Computed values

r²SCAN predicts that SrBa in #74 has an E_coh of 1.91 eV per atom and a density of 3.06 g/cm3. r²SCAN gives Ba2SrAg in P4mm an E_coh of 2.29 eV per atom and a density of 4.21 g/cm3.